- Sc$_{5}$Si$_{3}$ (10$\bar{1}$1) with a CuAl$_{2}$ (101) overlayer: r2SCAN+rVV10 work of separation 3.08 J/m², shortest distance across 2.46 Å, contact potential 1.27 eV
- SnF$_{3}$ (111) with a Pb (111) overlayer: r2SCAN+rVV10 (remark: this method failed a lab check: work of separation) work of separation 0.32 J/m²